Simulation summary

Within r2SCAN, ScZr₆N₈ (Fm3̄m) is found to have an energy above the ground-state hull of 28 meV atom⁻¹, an atomization energy per atom of 7.00 eV per atom, a total density of states (TDOS) at E_F of 0.16 per eV per atom, a band-structure Sommerfeld coefficient γ_band of 5.5 mJ/(mol K²) and a mass density of 6.25 g/cc.

Sr₂PtSnO₆ (P2₁/c) was studied in r2SCAN, where its vibrational entropy S_vib at T = 50 K equals 15 J/(mol K), its vibrational entropy S_vib at T = 100 K equals 59 J/(mol K), its vibrational entropy S_vib at T = 200 K equals 151 J/(mol K), its vibrational entropy S_vib at T = 298 K equals 225 J/(mol K), its vibrational entropy S_vib at T = 600 K equals 379 J/(mol K) and its vibrational entropy S_vib at T = 1000 K equals 502 J/(mol K).

LaCoSn₂ (Cmcm) was studied in r2SCAN, where its energy above the ground-state hull equals 86 meV atom⁻¹, its atomization energy per atom equals 4.25 eV per atom, its total density of states (TDOS) at E_F equals 0.41 per eV per atom, its band-structure Sommerfeld coefficient γ_band equals 3.84 mJ/(mol K²), its mass density equals 7.71 g/cc and its E_form (SOC) equals -0.461 eV per atom.

Within PBEsol+DMFT, RhCu₂Al₄ (I4/mmm) is found to have an electronic specific heat coefficient C_el/T of 4.725 mJ/(mol K²).

Within PBEsol+DMFT, Ru₂Cu₇Al₃ (I4̄m2) (+3% equibiaxial strain in (001)) is found to have an electronic specific heat coefficient C_el/T of 17.74 mJ/(mol K²).

Within PBEsol+DMFT, Co₂NiPd (P4/nmm) is found to have an electronic specific heat coefficient C_el/T of 93.36 mJ/(mol K²).

Ti₂ZrMoS₈ (P2/m) (-0.75% axial strain in the [100] direction) was studied in PBEsol+DMFT, where its electronic specific heat coefficient C_el/T equals 19.14 mJ/(mol K²).

CaAgAu₂ (P4/mmm) was studied in r2SCAN, where its energy above the ground-state hull equals 81 meV atom⁻¹, its atomization energy per atom equals 3.44 eV per atom, its total density of states (TDOS) at E_F equals 0.27 per eV per atom, its band-structure Sommerfeld coefficient γ_band equals 2.52 mJ/(mol K²), its mass density equals 11.07 g/cc and its E_form (SOC) equals -0.482 eV per atom.

Within PBEsol+DMFT, MgZrIrCo (F4̄3m) (-1.5% equibiaxial strain in (110)) is found to have an electronic specific heat coefficient C_el/T of 3.160 mJ/(mol K²).

IrP3O9 (P-1) was studied in r2SCAN, where its vibrational entropy S_vib at T = 50 K equals 14 J/(mol K), its vibrational entropy S_vib at T = 100 K equals 48 J/(mol K), its vibrational entropy S_vib at T = 200 K equals 124 J/(mol K), its vibrational entropy S_vib at T = 298 K equals 192 J/(mol K), its vibrational entropy S_vib at T = 600 K equals 359 J/(mol K) and its vibrational entropy S_vib at T = 1000 K equals 506 J/(mol K).

Within PBEsol+DMFT, Cr₂Co₃Ir₃ (Fmmm) is found to have an electronic specific heat coefficient C_el/T of 55.440 mJ/(mol K²).

Within r2SCAN, Nd₂NiGa₁₂ (P4/nbm) is found to have an energy above the ground-state hull of 0.0 meV atom⁻¹, a total density of states (TDOS) at E_F of 0.23 per eV per atom, a band-structure Sommerfeld coefficient γ_band of 8.2 mJ/(mol K²) and a mass density of 7.11 g/cc.

Within harmonic phonons (r2SCAN+U+rVV10, with PBEsol+U's Born charges), LiCuO₂ (Fd3̄m) is found to have a phonon entropy at 298 K calculated with r²SCAN+U of 62.0 J/(mol K), a vibrational heat capacity C_v at 298 K from r2SCAN+U harmonic phonons of 76.4 J/(mol K), a lowest phonon frequency at cell-doubling wave vectors (r2SCAN+U, negative if imaginary) of 113 cm⁻¹, a high-to-low edge ratio of the lowest vibrational band gap in r2SCAN with a Hubbard U correction (1 if no gap exists) of 1, a highest Γ-point phonon frequency without LO-TO splitting (r2SCAN+U) of 547 cm⁻¹ and a frequency of the most unstable phonon mode from r²SCAN+U (negative, or 0 if all modes are stable) of 0 cm⁻¹.

Within r2SCAN, Sc₂IrPd (Fm3̄m) is found to have an energy above the ground-state hull of 0.0 meV atom⁻¹, an atomization energy per atom of 5.86 eV per atom, a total density of states (TDOS) at E_F of 0.47 per eV per atom, a band-structure Sommerfeld coefficient γ_band of 4.48 mJ/(mol K²), a mass density of 9.41 g/cc and an E_form (SOC) of -1.028 eV per atom.

MgNi4As2 (P42/mnm) was studied in r2SCAN, where its energy above the ground-state hull equals 11 meV atom⁻¹, its atomization energy per atom equals 4.05 eV per atom, its total density of states (TDOS) at E_F equals 0.50 per eV per atom, its band-structure Sommerfeld coefficient γ_band equals 8.26 mJ/(mol K²) and its mass density equals 7.30 g/cc.

Mg4IrAu2 (R-3m) was studied in r2SCAN, where its energy above the ground-state hull equals 16 meV atom⁻¹, its atomization energy per atom equals 3.47 eV per atom, its total density of states (TDOS) at E_F equals 0.38 per eV per atom, its band-structure Sommerfeld coefficient γ_band equals 6.30 mJ/(mol K²), its mass density equals 8.90 g/cc and its E_form (SOC) equals -0.503 eV per atom.